- LiSbMn2O6 (space group P4mm): PBE+U (remark: another spin order may be lower) magnetic moment 6.04 μB per formula unit